Calculated properties

## Ba₂CaFeO₆ (Fm-3m)
r²SCAN+U results
Ba 5d contribution to N(E_F) in states per eV per Ba atom: 0.053
Ca 3d contribution to N(E_F) in states per eV per Ca atom: 0.018
Fe 3d contribution to N(E_F) in states per eV per Fe atom: 0.016
O 2p contribution to N(E_F) in states per eV per O atom: 0.70

## Y2NiCu2 (C2/m)
DFT-r2SCAN results
Y 4d contribution to N(E_F) in states per eV per Y atom: 0.82
Ni 3d contribution to N(E_F) in states per eV per Ni atom: 0.36
Cu 3d contribution to N(E_F) in states per eV per Cu atom: 0.072

## Pd3Bi2As (Cmc21)
DFT-r2SCAN results
Pd 4d contribution to N(E_F) in states per eV per Pd atom: 0.26
Bi 6s contribution to N(E_F) in states per eV per Bi atom: 0.050
Bi 6p contribution to N(E_F) in states per eV per Bi atom: 0.47
As 4s contribution to N(E_F) in states per eV per As atom: 0.067
As 4p contribution to N(E_F) in states per eV per As atom: 0.37

## indium (Cmce)
DFT-r2SCAN results
In 5s contribution to N(E_F) in states per eV per In atom: 0.035
In 5p contribution to N(E_F) in states per eV per In atom: 0.18